hexagonal Sc2TlC (space group P6_3/mmc) / r²SCAN / magnetic moment per atom: 0.00 μB/atom
orthorhombic barium orthosilicate (space group Pnma), vanadium substituting for silicon, 1 out of 4 / HSE06 / computed widest DOS gap near the Fermi level EF: 2.725 eV / computed ε(lowest unoccupied) − ε(highest occupied): 2.645 eV / total spin moment ms of the cell: 1 μ_B / largest local magnetic moment (spin contribution): 0.746 μ_B